Calculated properties

Compound  Space group  System  Method  Remark  Calculated energy gap [eV]  observed
Ag₄SiS₄  C2, #5  -  HSE  -  1.35  -
AcBi₂O₄At  P4/mmm, #123  -  r²SCAN  -  0.77  -
inverse spinel Zn₂SnO₄  Imma, #74  -  r²SCAN  -  1.58  -
Ag₂Ga₂STe₃  Pm, #6  ordering with P1 symmetry, 50% of pairs unlike  HSE  -  0.00  -
Ca₃SbAs  Pmmn, #59  -  r2SCAN+rVV10  -  1.02  -
Lu2Y2C3  I213  -  HSE  -  1.20  -
Cs₃MgH₅  I4/mcm, #140  -  HSE  -  3.47  -
Co₃S₄  C2/m, #12  -  r²SCAN  -  0.00  -
Ir₄CoAl₅  P4/mmm, #123  +2.4% biaxial strain in (001), no Poisson relaxation  PBEsol+DMFT  -  0.00  -
BN  P63mc  -  GW (G₀W₀@r2SCAN)  -  7.91  BN (hexagonal, P63/mmc): band gap 6.4 eV (approximate)
Li₅SbO₅  C2/m, #12  -  HSE  -  4.96  -
Ho₄RhCd  F4̄3m, #216  -  r²SCAN  4f levels left out  0.00  -
RhPt6In  C2/m  -  HSE  -  0.00  -
Sc₄Co₂Sn₅  P2/m, #10  -  r²SCAN  -  0.00  -
Co₅GaB₂  Immm, #71  -  r²SCAN  -  0.00  -
PaCu₂Ga₂  I4/mmm, #139  -  r²SCAN  -  0.00  -
Ba8Cu3In4N5  Immm  -  HSE  -  0.00  -
MgSiO₃ post-perovskite  Cmcm, #63  -  HSE12s  -  7.61  MgSiO3 (enstatite, Pbca): band gap 8.8 eV (300 K, normal-incidence specular reflectance)
NaV₂Br₆  C2/m, #12  -  HSE  -  1.09  -
BeSnAsP  Cc, #9  -  r²SCAN  -  1.01  -
Ba₂C₃  C2/m, #12  -  r²SCAN  -  0.33  -
CaPdZnAl  R3m, #160  -  r²SCAN  -  0.00  -
In₃AlP₃As  Pmm2, #25  -  r²SCAN  -  1.27  -
AlRuF6  R-3  -  r²SCAN  -  0.90  -